DFT results

r2SCAN predicts that ScHfCo2 (space group P4/mmm) has a density of states at the Fermi energy including spin-orbit interaction of 0.37 per eV per atom and a spin-orbit-corrected cohesive energy E_coh of 5.21 eV per atom.
r2SCAN predicts that Hf5NbZn4 intermetallic (space group #123) has a density of states at the Fermi energy including spin-orbit interaction of 0.67 per eV per atom and a spin-orbit-corrected cohesive energy E_coh of 4.41 eV per atom.
r2SCAN predicts that vanadium tungsten germanide (V3W3Ge2) (space group #155) has a density of states at the Fermi energy including spin-orbit interaction of 0.40 per eV per atom.
r2SCAN predicts that calcium lanthanum platinum antimonide (CaLaPt10Sb2) (space group #148) has a density of states at the Fermi energy including spin-orbit interaction of 0.65 per eV per atom.
r2SCAN gives AuGaAl (space group P4/nmm) a density of states at the Fermi energy including spin-orbit interaction of 0.30 per eV per atom.
r2SCAN predicts that HfTi2NiPd3As4 (space group #6) has a density of states at the Fermi energy including spin-orbit interaction of 0.21 per eV per atom.
r2SCAN predicts that Sc4IrCu3 intermetallic (space group #166) has a density of states at the Fermi energy including spin-orbit interaction of 0.68 per eV per atom and a spin-orbit-corrected cohesive energy E_coh of 4.77 eV per atom.
r2SCAN+rVV10 gives tantalum nickel sulfide (space group #63) a density of states at the Fermi energy including spin-orbit interaction of 0.09 per eV per atom and a spin-orbit-corrected cohesive energy E_coh of 5.55 eV per atom.
r2SCAN+rVV10 gives monoclinic TaS3 (space group P21/m) a density of states at the Fermi energy including spin-orbit interaction of 0.10 per eV per atom and a spin-orbit-corrected cohesive energy E_coh of 5.22 eV per atom.
r2SCAN predicts that Sr3MgIr8 intermetallic (space group #160) has a density of states at the Fermi energy including spin-orbit interaction of 0.97 per eV per atom.
r2SCAN predicts that HfZrTiPd4As4 (space group Pm) has a density of states at the Fermi energy including spin-orbit interaction of 0.10 per eV per atom.
r2SCAN predicts that Mg3ZrIr4 intermetallic (space group #123) has a density of states at the Fermi energy including spin-orbit interaction of 0.34 per eV per atom and a spin-orbit-corrected cohesive energy E_coh of 5.12 eV per atom.